Simulation summary

formula; space group; case; functional; result
calcium zinc phosphate; P-1; conduction electrons; HSE06 + SOC; "thermoelectric power (TEP) at 300 K with doping of 1e+18 per cubic centimetre -408 μV/K; thermoelectric power (TEP) at 300 K with doping of 1e+19 per cubic centimetre -217 μV/K; thermoelectric power (TEP) at 300 K with doping of 1e+20 per cubic centimetre -71 μV/K"
beta-PbO; Pbcm; holes; HSE06 + SOC; "thermoelectric power (TEP) at 300 K with doping of 1e+18 per cubic centimetre 736 μV/K; thermoelectric power (TEP) at 300 K with doping of 1e+19 per cubic centimetre 538 μV/K; thermoelectric power (TEP) at 300 K with doping of 1e+20 per cubic centimetre 339 μV/K; thermoelectric power (TEP) at 300 K with doping of 1e+21 per cubic centimetre 146 μV/K"